Computed values

DFT-r2SCAN gives NbRhPdCu (I-4m2) a volume of the unit cell (8 atoms) of 114.9 Å³.
DFT-PBEsol gives Pb7S2Se2Te3 (C2/m) a volume of the conventional unit cell of 830.4 Å³ and a number of atoms in the cell of 28.
DFT-r2SCAN predicts that CuInSi2O6 (C2/c) has a volume of the conventional unit cell (40 atoms) of 463.2 Å³.
DFT-r2SCAN gives SrNiF6 (R-3m) a cell volume (hexagonal axes, 24 atoms) of 289.7 Å³.
r²SCAN+rVV10 gives LiBaSb (P63/mmc) a volume of the unit cell of 189.7 Å³ and a number of formula units Z of 2.
DFT (LDA) gives Sn4Pb9Si3 (P3m1) a unit cell volume of 517.8 Å³ and a number of formula units Z of 1.
DFT-r2SCAN gives ScZr11N16 (Pm) a cell volume (Z = 1) of 328.4 Å³.
DFT-PBE predicts that Mg3Co3Al7 (P63/mmc) has a cell volume (26 atoms) of 403.0 Å³.